{"compound": "BCaGaO₄", "space_group": "Ccc2, orthorhombic", "method": "Boltzmann equation in the hybrid HSE06", "share of the lattice thermal conductivity that is tunnelling between modes at 300 K by the Boltzmann equation in HSE06 [%]": 12.98, "ratio of the best direction's lattice thermal conductivity to the worst's at 300 K by the Boltzmann equation in HSE06": 1.32, "lattice thermal conductivity in its worst direction at 300 K by the Boltzmann equation in HSE06 [W/(m K)]": 3.09, "mean width of the phonons, as a share of their frequency, at 300 K by the Boltzmann equation in HSE06 [%]": 2.44, "mean lattice thermal conductivity in HSE06 at 300 K [W/(m K)]": 3.52}